Cl6IRb (C2/c); r2SCAN+rVV10; elastic shear modulus: 8.4 GPa; elastic modulus (E): 21.2 GPa; Poisson's coefficient ν: 0.27; theoretical density: 3.13 g/cm3; bulk modulus: 15.1 GPa; universal elastic anisotropy (A_U): 0.21
BaVS3 (Cc), at 300 K; r2SCAN; phonon thermal conductivity (κ_ph): 1.2 W m⁻¹ K⁻¹; monoisotopic lattice thermal conductivity: 1.2 W m⁻¹ K⁻¹; phonon thermal conductivity for a grain size of 100 nm: 0.98 W m⁻¹ K⁻¹; thermal diffusivity due to phonons: 0.74 mm²/s; ρc_v: 1.58 MJ/(m³ K); specific-heat-weighted anharmonic phonon linewidth in percent of frequency: 3.1
Al5P3Se3 (Pmm2), at 300 K; r2SCAN; median group velocity of heat-carrying phonons along the direction of lowest thermal conductivity: 1.9 km/s; median lifetime of phonons carrying heat along the worst-conducting direction: 55 ps
Ag2Pd3Se6 (C2/m); r2SCAN; average net Bader charge per Ag atom: 0.39 e; average net Bader charge per Pd atom: 0.32 e; average net Bader charge per Se atom: -0.29 e